Simulation summary

Q: What does r2SCAN give for MnCoIn [I4mm]?
A: The conventional cell volume is 90.95 Å³, the number of atoms in the cell is 6 and the volume per atom is 15.16 Å³.

Q: What does MS-PBEl give for PtCu2Al [F-43m]?
A: The cell volume is 207.9 Å³ and the number of atoms in the cell is 16.

Task: estimate the r2SCAN result for Re₄CrSi₃ [I4/mcm].
Answer: unit-cell volume 419.1 Å³, number of formula units Z 4 and volume per atom 13.10 Å³

Q: What does r2SCAN give for Ca₂PdPt₄Si₃ [P-4m2]?
A: The unit cell volume is 176.8 Å³ and the number of atoms in the cell is 10.

Q: What does LDA give for CdAsP [C2]?
A: The unit cell volume is 269.3 Å³ and the number of formula units Z is 4.

Task: estimate the r2SCAN result for WNiB [P-62m].
Answer: unit cell volume (9 atoms) 92.43 Å³ and volume per atom 10.27 Å³

Q: What does r2SCAN give for YZrIrO₆ [P-1]?
A: The unit-cell volume (63 atoms) is 798.8 Å³.

Task: estimate the r2SCAN result for TlAlS₂ [C2/c].
Answer: unit cell volume 410.7 Å³ and number of formula units Z 4